Calculated properties

Al8Ni3Pt (Pm-3m, #221) was studied in BEEF-vdW, where its conventional cell volume equals 191.5 Å³ and its number of atoms in the cell equals 12. Ag2AtF·H2O (P2_1, #4) was studied in r2SCAN+rVV10, where its conventional cell volume (Z = 2) equals 225.4 Å³ and its volume per atom equals 16.10 Å³. BBeLuRu3 (P-6m2, #187) was studied in r²SCAN, where its conventional cell volume equals 80.10 Å³ and its number of formula units Z equals 1. Ba3O9W2 (R-3c, #167) was studied in HSE06, where its conventional cell volume (hexagonal axes, Z = 6) equals 1259 Å³.